Task: estimate the DFT-LDA result for Mg₂CdO₃ (P2/m).
Answer: volume of the conventional unit cell 125.0 Å³ and number of atoms in the cell 12

Q: What does r2SCAN+D3(BJ) give for CsPtH2 (Cmcm)?
A: The cell volume V is 345.0 Å³ and the number of atoms in the cell is 16.

Task: estimate the DFT (PBEsol) result for NiPd₃Cu₂ (P3̄m1).
Answer: unit cell volume (6 atoms) 77.88 Å³ and volume per atom 12.98 Å³

Task: estimate the SevenNet-0 (machine-learned potential) result for Cd3Pb5O8 (Imm2) (remark: doubtful: it relaxed to a cell whose proportions differ from the given one's by over 8%).
Answer: conventional cell volume (32 atoms) 723.3 Å³

Task: estimate the SCAN+rVV10 result for CdGePAs (I2₁2₁2₁).
Answer: volume of the unit cell 375.8 Å³, number of formula units Z 4 and volume per atom 23.48 Å³

Q: What does DFT (PBE) give for Cs₂LaYZn₂Te₆ (C2/m)?
A: The unit cell volume (Z = 2) is 937.0 Å³.

Q: What does DFT (PBEsol) give for Ba₄Mg₃ (I4/mmm)?
A: The unit cell volume (14 atoms) is 596.0 Å³ and the volume per atom is 42.57 Å³.

Q: What does PET-MAD-S 1.6 (machine-learned potential) give for GaAlAs₂ (P3m1)?
A: The unit-cell volume (4 atoms) is 91.57 Å³.

Task: estimate the r2SCAN meta-GGA result for LaLuSe₃ (Cmcm).
Answer: cell volume 536.8 Å³ and number of formula units Z 4

Q: What does SevenNet-0 (machine-learned potential) give for In₂GaSb₃ (Cc)?
A: The unit cell volume (24 atoms) is 824.0 Å³ and the volume per atom is 34.33 Å³.

Task: estimate the DFT-LDA result for TiZnGa (P6₃/mmc).
Answer: volume of the unit cell 86.11 Å³ and number of atoms in the cell 6

Task: estimate the DFT (PBEsol) result for Zn₂HgS₂Te (I4̄m2).
Answer: volume of the conventional unit cell 287.7 Å³ and number of atoms in the cell 12